DFT results

crystal  symmetry  case  theory  remark  result
Hf3Cu  P4/mmm  -  LAK  -  near-Fermi-level density of states (DOS, window half-width ≈ 0.2 eV) 0.861 states/eV per atom; average band velocity magnitude at E<sub>F</sub> 2.214 10⁵ m/s
Ti3TaAl2C2  P3m1  -  PBEsol  -  near-Fermi-level density of states (DOS, window half-width ≈ 0.2 eV) 0.368 states/eV per atom
monoclinic CuNbS<sub>3</sub>  P2<sub>1</sub>/m  -  r²SCAN+D3(BJ)  -  near-Fermi-level density of states (DOS, window half-width ≈ 0.2 eV) 0.134 states/eV per atom
LaYPd2  Amm2  -  LDA  -  near-Fermi-level density of states (DOS, window half-width ≈ 0.2 eV) 0.678 states/eV per atom; average band velocity magnitude at E<sub>F</sub> 4.414 10⁵ m/s
tetragonal HfTi<sub>2</sub>Al<sub>4</sub>(101) surface  I4/mmm  4.1 Å film  LDA  -  near-Fermi-level density of states (DOS, window half-width ≈ 0.2 eV) 1.498 states/eV per atom
monoclinic BiIn<sub>2</sub>SbTe<sub>6</sub>  Cm  +6.75% shear strain between [100] and [010]  OFR2  doubtful: the k-mesh, or the interpolation on it, may be too coarse  near-Fermi-level density of states (DOS, window half-width ≈ 0.2 eV) 0.087 states/eV per atom
tetragonal ordered Zr<sub>0.5</sub>Ti<sub>0.5</sub>Fe(110) surface  P4/mmm  8.5 Å film  HSE06  -  near-Fermi-level density of states (DOS, window half-width ≈ 0.2 eV) 0.636 states/eV per atom
RhZn  -  slab model of the (110) surface, about 10 Å thick, with Au for the outermost Rh  OFR2  doubtful  near-Fermi-level density of states (DOS, window half-width ≈ 0.2 eV) 0.427 states/eV per atom